{"compound": "orthorhombic SnW₃Se₈", "space_group": "Imm2", "method": "GFN1-xTB (tight binding)", "remark": "doubtful: it relaxed to a cell whose proportions differ from the given one's by over 8%", "average volume per atom [Å³ per atom]": 19.4}